Calculated properties

P6_3/mmc K3P(10-10)/Pmc2_1 AlInN2(010) [wurtzite (10-10)] heterojunction by r2SCAN+rVV10 with HSE06 band edges → valence band offset Ev(K3P) − Ev(AlInN2) 0.995 eV, conduction band offset Ec(K3P) − Ec(AlInN2) -0.647 eV
Pnnm FeP2(001)/C2/c Nb2O5(100) heterojunction by r2SCAN+rVV10 with HSE06 band edges → valence band offset Ev(FeP2) − Ev(Nb2O5) 2.68 eV, conduction band offset Ec(FeP2) − Ec(Nb2O5) 0.19 eV
Pnma BiF3(010)/P4/nbm BaAl2Te4(100) heterojunction by r2SCAN+rVV10 with HSE06 band edges → valence band offset Ev(BiF3) − Ev(BaAl2Te4) -3.68 eV
4H SiC(11-20)/Cmc2_1 Zn2PN3(100) heterojunction by r2SCAN+rVV10 with HSE06 band edges → valence band offset Ev(SiC) − Ev(Zn2PN3) 1.51 eV, conduction band offset Ec(SiC) − Ec(Zn2PN3) 0.437 eV